First-principles data

spinel MgSc2Te4 by r²SCAN+rVV10 → cell volume 1752 Å³, number of atoms in the cell 56
YVS4 in I4_1/a by PBEsol+U → cell volume (Z = 4) 503.5 Å³, volume per atom 20.98 Å³